Computed values

| Crystal | Space group | Functional | Result |
|---|---|---|---|
| ZnHg2TeS2 | Cmc21, #36 | r2SCAN+rVV10 | mass per unit volume 6.99 g cm⁻³; formation energy with respect to competing phases 93 meV/atom; E_coh 2.34 eV/atom |
| Mg2Tl3SbTe6 | C2/m, #12 | r2SCAN+rVV10 | density of states at the Fermi energy including spin-orbit interaction 0.47 per eV per atom |